## elpasolite F6GdNaRb2
r2SCAN results
net magnetization: 0.70 Bohr magnetons per atom